tetragonal Ti4FeRh [P4/mmm, #123], uniaxial strain ∥ [110]: -1.5%, transverse dimensions constant by r2SCAN -> D(E) averaged from about 0.2 eV below to about 0.2 eV above EF 0.735 states/eV per atom, strain-induced change in total energy 3.489 meV atom⁻¹, uniaxial stress σ (positive in tension) -4.133 GPa
tetragonal Sr2NiReO6 [I4/m, #87] by LAK -> D(E) averaged from about 0.2 eV below to about 0.2 eV above EF 0.337 states/eV per atom, electron spin polarization in an energy window around EF 100 %, largest local spin magnetic moment μ_spin 1.720 Bohr magnetons